Computed values

Task: estimate the DFT-r2SCAN result for Ag4 Au1 Pd5 (#123).
Answer: bulk modulus 146 GPa

Task: estimate the r2SCAN+U+rVV10 result for Au1 Cr1 O2 (#166).
Answer: formation energy -1.57 eV per atom

Task: estimate the DFT-r2SCAN result for Pt5 Rh4 Zn1 (#123).
Answer: unscreened Drude plasma energy 5.60 eV, lowest unscreened intraband plasma energy over electric-field directions 3.86 eV, plasmonic quality factor −ε1/ε2 at 633 nm 0.92, opaque-surface solar absorptance α_sol 21 %, light transmittance τv of a 10 nm layer 15 % and width of the photon-energy range with hyperbolic dispersion 0.00 eV

Task: estimate the DFT-PBEsol result for ordered Ga0.2Al0.8N (#160).
Answer: frequency of the lowest Γ-point optical mode (negative values denote imaginary frequencies) 109.2 cm-1, mean clamped-ion dielectric constant 4.861, orientation-averaged phonon thermal conductivity at 300 K 125.1 W m⁻¹ K⁻¹, κ_lat ⊥ c at 300 K 158.6 W m⁻¹ K⁻¹, average κL at 300 K (isotopically pure) 129.3 W m⁻¹ K⁻¹ and orientationally averaged refractive index in the long-wavelength limit 2.205

Q: What does DFT-r2SCAN give for YbSi3 (I4/mmm)?
A: The unscreened Drude plasma energy is 3.42 eV, the lowest unscreened intraband plasma energy over electric-field directions is 3.24 eV, the lowest plasmon energy is 17.22 eV, the plasmonic quality factor −ε1/ε2 at 633 nm is 0.08, the opaque-surface solar absorptance α_sol is 36 % and the light transmittance τv of a 10 nm layer is 13 %.

Task: estimate the r2SCAN+rVV10 with HSE06 band edges result for the Sn(Se) defect in alpha-tin(II) selenide (#62) (remark: further charges may be stable).
Answer: number of unpaired electrons in the +4 charge state 0.00, number of unpaired electrons in the 0 charge state 0.00, number of unpaired electrons in the -1 charge state 1 and number of unpaired electrons in the -2 charge state 0.00

Task: estimate the DFT-HSE06 result for Br1 O2 Rb5 (#63).
Answer: calculated bandgap energy 1.67 eV

Q: What does DFT-HSE06 give for the K(Ba) defect in pseudowollastonite-type barium germanate (Wyckoff site 4c, atomic coordinates 0.25, 0.25, 0) (remark: further charges may be stable)?
A: The transition level ε(0/-) measured from the VBM is 0.75 eV and the transition level ε(0/-) measured down from the CBM is 4.66 eV.

Task: estimate the DFT-r2SCAN result for Mg4TeSe2S (I-42m).
Answer: cell volume per atom 27.0 Å³ per atom

Task: estimate the DFT-r2SCAN result for Co3Ga2Al (P4/mmm).
Answer: average Co Bader charge -0.86 e, average Ga Bader charge 0.29 e and average Al Bader charge 2.01 e

Q: What does DFT-HSE06 give for Ir on Si's site in amorphous Si4O5N2 (remark: this method failed its lab check in oxides; a learned potential made the glass; HSE06 spreads holes too much in silica)?
A: The σ of ε(+1/0) − E_VBM over sites is 0.44 eV, the σ of ε(0/-1) − E_VBM over sites is 0.37 eV and the σ of ε(-1/-2) − E_VBM over sites is 0.59 eV.

Task: estimate the DFT-r2SCAN result for Al2 B1 Co2 Y1 (#123).
Answer: cell volume per atom 14.1 Å³ per atom

Task: estimate the r2SCAN+rVV10 result for Ga2SeS (P-3m1).
Answer: 298 K rms displacement ⟨u_c²⟩^(1/2) of gallium atoms 0.115 Å, rms thermal displacement of Ga atoms normal to the c axis at 298 K 0.106 Å, 298 K rms displacement ⟨u_c²⟩^(1/2) of selenium atoms 0.122 Å, rms thermal displacement of Se atoms normal to the c axis at 298 K 0.100 Å, 298 K rms displacement ⟨u_c²⟩^(1/2) of sulfur atoms 0.123 Å and rms thermal displacement of S atoms normal to the c axis at 298 K 0.097 Å

Task: estimate the DFT-r2SCAN result for the (130) Cu1 Ni6 Zr2 surface (#12) (NM calculation).
Answer: electron work function 4.25 eV

Task: estimate the DFT-HSE06 result for alpha-nickel molybdate ((100) in-plane biaxial strain of +1.6%).
Answer: longest center-to-vertex distance in the Ni coordination polyhedron 2.106 Å and relative change in the (100) interplanar spacing -1.683 %

Q: What does DFT-PBEsol give for CaLaSe2 (I41/amd) (remark: without LO-TO splitting)?
A: The highest phonon wavenumber at q = 0 (without LO–TO splitting) is 206 cm-1.

Q: What does DFT-r2SCAN give for Nb5 Ni4 P4 (#87)?
A: The λe-ph is 0.28, the percentage of the electron-phonon coupling constant λ from the three lowest branches is 11 %, the Tc is 0.00 K, the Tc (anisotropic) is 0.00 K, the phonon-enhanced Sommerfeld coefficient is 16 mJ/(K² mol of formula units) and the N_↑(EF) + N_↓(EF) is 0.41 per eV per atom.

Task: estimate the DFT-r2SCAN result for Al2 Ca1 P2 (#194).
Answer: VB1–VB2 splitting 1.33 eV

Task: estimate the DFT-r2SCAN result for Cr6B (Pmmm).
Answer: theoretical density 6.55 g cm⁻³, signed distance to the hull of all other phases (positive above) 42 meV atom⁻¹, cohesive energy 3.95 eV per atom and electronic DOS g(EF) 0.20 per eV per atom

Q: What does r2SCAN+rVV10 give for hexagonal cadmium selenide (11-20) on mercuric fluoride (111)?
A: The W_sep is 0.92 J/m² and the minimum interfacial distance is 2.24 Å.

Task: estimate the DFT-r2SCAN result for Ag2 Au5 In1 Zn2 (#127).
Answer: worst-axis resistivity scaling figure of merit ρ0 × λ 14.5 ×10⁻¹⁶ Ω m²

Q: What does r2SCAN+rVV10 shifted to the HSE06 gap give for Br6 Cl1 Np1 (#12)?
A: The calculated absorption threshold measured from the band-gap energy is 0.22 eV, the direct optical absorption onset E_onset at 10 μm⁻¹ is 2.25 eV, the direct optical absorption coefficient α at λ = 589 nm is 5.2 per μm and the η_max of an ideal 0.5 μm thick solar cell (direct transitions only) is 22.8 %.

Q: What does DFT-r2SCAN give for Ag3 In1 Zr1 (#63)?
A: The 400–700 nm absorption cross section per volume of a sphere in water in the small-particle limit is 16 μm²/μm³ and the 700–1350 nm absorption cross section per volume of a sphere in water in the small-particle limit is 5.9 μm²/μm³.

Task: estimate the DFT-r2SCAN result for Ga3 Ge2 Ru1 Sc1 Y2 (#38).
Answer: intraband plasma frequency Ωp 1.9 eV, RMS Fermi speed 0.33 ×10⁶ m/s, ħω_ln 17 meV, λ-weighted rms phonon frequency √⟨ω²⟩ 20 meV, Eliashberg function moment 2∫ω α²F(ω) dω 87 meV² and phonon energy ħω where cumulative λ(ω) reaches λ/2 19 meV